First-principles data

We ran r2SCAN shifted to the HSE06 gap on ordered In0.125Ga0.875N (Cm) and found that its theoretical energy difference ΔE (absorption onset minus band gap) is 0.03 eV, its energy at which direct absorption first reaches 10 per micrometre is 3.77 eV, its α_direct at λ = 589 nm is 0.00 per μm and its theoretical maximum power conversion efficiency of a 0.5 μm thick solar cell from direct absorption is 8.3 %.
When Hf4La8MgO20 (Pm) is calculated with r2SCAN shifted to the HSE06 gap, the theoretical energy difference ΔE (absorption onset minus band gap) is 0.00 eV, the energy at which direct absorption first reaches 10 per micrometre is 1.52 eV, the α_direct at λ = 589 nm is 2.4 per μm and the theoretical maximum power conversion efficiency of a 0.5 μm thick solar cell from direct absorption is 30.9 %.
When ordered CdSe0.25S0.75 (R3m) is calculated with r2SCAN+rVV10 shifted to the HSE06 gap, the theoretical energy difference ΔE (absorption onset minus band gap) is 0.07 eV, the energy at which direct absorption first reaches 10 per micrometre is 3.23 eV, the α_direct at λ = 589 nm is 3.1 per μm and the theoretical maximum power conversion efficiency of a 0.5 μm thick solar cell from direct absorption is 25.5 %.
When Bi2RaSr2 (P-3m1) is calculated with r2SCAN shifted to the HSE06 gap + SOC, the theoretical energy difference ΔE (absorption onset minus band gap) is 0.19 eV, the energy at which direct absorption first reaches 10 per micrometre is 1.66 eV, the α_direct at λ = 589 nm is 22 per μm and the theoretical maximum power conversion efficiency of a 0.5 μm thick solar cell from direct absorption is 26.9 %.